Calculated properties

Q: What does r²SCAN give for GaAl(H2S)BrCl5·H2O (space group No. 1)?
A: The formation energy from the elements is -1.16 eV atom⁻¹.